Calculated properties

## InMg3N3 in P4/mmm, tetragonal
GGA-PBEsol results
elastic constant C33: 251.5 GPa
elastic constant C44: 41.54 GPa
Poisson's ratio (Voigt–Reuss–Hill average): 0.290
longitudinal sound velocity v_l (polycrystalline): 6.336 km s⁻¹
shear sound speed (polycrystalline): 3.446 km s⁻¹
θ_D from the mean sound velocity: 493.7 K